Computed values

- TaTiO4 [Cmmm]: PET-OMat-S (machine-learned potential) unit cell volume 137.5 Å³, number of formula units Z 2
- Cu2PbTe3 [Imm2]: hybrid DFT (HSE06) conventional cell volume 358.4 Å³, number of atoms in the cell 12
- Os [P6_3/mmc]: DFT (r2SCAN) unit cell volume 28.09 Å³, number of atoms in the cell 2
- Ta [Fm-3m]: MACE-MPA-0 (machine-learned potential) volume of the conventional unit cell 74.45 Å³, number of atoms in the cell 4, volume per atom 18.61 Å³
- Hf5Zr7Fe2Ni2 [C2]: PET-OMat-S (machine-learned potential) unit cell volume 616.5 Å³, number of formula units Z 2, volume per atom 19.26 Å³
- Au3Pd [Pmmn]: DFT-PBE unit-cell volume 138.0 Å³, number of atoms in the cell 8
- Ag3Tl2BiO6 [C2/m]: mBEEF unit cell volume (Z = 2) 413.3 Å³, volume per atom 17.22 Å³
- CoNi2 [C2/m]: MEAM (force field) volume of the unit cell (12 atoms) 131.8 Å³, volume per atom 10.99 Å³
- Bi10Ti12O39 [P1]: r2SCANh unit-cell volume 816.8 Å³, number of formula units Z 1
- YFeCo2 [R-3m]: DFT (r2SCAN) unit cell volume (hexagonal axes, 36 atoms) 537.1 Å³, volume per atom 14.92 Å³
- Sr24Hf5SbO36 [P-3]: r2SCAN0 unit cell volume (66 atoms) 1024 Å³
- cooperite (PtS): PET-OMAD-S (machine-learned potential) cell volume (Z = 2) 73.18 Å³, volume per atom 18.30 Å³
- Mg4Pd2In5 [P2/m]: DFT (r2SCAN) cell volume (11 atoms) 230.4 Å³, volume per atom 20.95 Å³
- BaSrEuBiO6 [P-1]: DFT (r2SCAN) volume of the unit cell 315.6 Å³, number of formula units Z 2
- monoclinic CdSiO3: vdW-DF3-opt2 unit cell volume (Z = 12) 769.2 Å³
- Li5HCl4 [I4/mmm]: DFT-PBEsol unit cell volume (20 atoms) 301.9 Å³, volume per atom 15.10 Å³